compound & space group & system & functional & remark & result & expt. \\
\hline
FrNbCl6 & C2/c, #15 & - & r²SCAN+rVV10 shifted to the HSE06 gap & - & onset of direct absorption at 1 per μm 3.51 eV; computed onset above band gap 0.10 eV; onset of direct absorption at 10 per μm 3.59 eV; direct absorption at 589 nm 0.00 per μm; efficiency of an ideal solar cell 0.5 μm thick by direct absorption 1.3 % & - \\
Rh2FeSi & I4/mmm, #139 & - & HSE & - & computed band gap 0.00 eV & - \\
CaF2 & Fm-3m & - & vdW-DF3-opt2 & - & elastic constant C33 166 GPa; elastic constant C44 33.0 GPa; elastic constant C66 33.0 GPa & C44 33.8 GPa (cubic, single crystal, 298 K), C66 33.8 GPa (fluorite, single crystal) \\
Ba2Sr3Pd & Immm, #71 & - & GGA-PBEsol & - & volume 47.4 Å³/atom & - \\
Rb3TlCe3Se8 & R-3m & - & r²SCAN+rVV10 & - & spin polarisation of current -29 % & - \\
cubic diamond (carbon) & - & S_C–C_i & HSE & the host may rearrange around S_C–C_i(0) & binding energy (positive if they attract) (Fermi level at mid-gap) 4.74 eV; binding energy (positive if they attract) (between neutral defects) 5.85 eV & - \\
Ti2PBi & P63/mmc, #194 & - & DFT-LDA & - & bulk modulus 124 GPa & - \\
V3FeRu2 & P4/mmm, #123 & - & r²SCAN+SOC & - & orbital moments (spins along a, Ru) 0.009 μB & - \\
amorphous Ni–Cu–Si alloy (70 at.% Ni, 8 at.% Cu and 22 at.% Si) & - & - & r²SCAN & a learned potential made the glass & density 7.988 g/cm³; mean coordination 12.08; mean bond length 2.475 Å; formation energy -0.256 eV/atom & - \\
Pb2Ti4O9F2 & C2/m & - & GLLB-SC & - & hole mass (harmonic mean over directions) 2.147 m_e & - \\
Mg2AgIn & Pmm2, #25 & - & r²SCAN & - & plasma frequency 6.56 eV; rms Fermi velocity 10.9 ×10⁵ m/s; resistivity times mean free path 13.1 ×10⁻¹⁶ Ω m²; lowest plasma frequency 5.94 eV; highest plasma frequency 7.21 eV; resistivity times mean free path along best axis 11.6 ×10⁻¹⁶ Ω m² & - \\
In3GaPAs3 & P3m1, #156 & under biaxial strain of +1.5% in the (0001) plane, other dimensions fixed & r²SCAN & - & energy relative to the unstrained cell 5.293 meV/atom; mean in-plane stress, positive in tension 2.126 GPa & - \\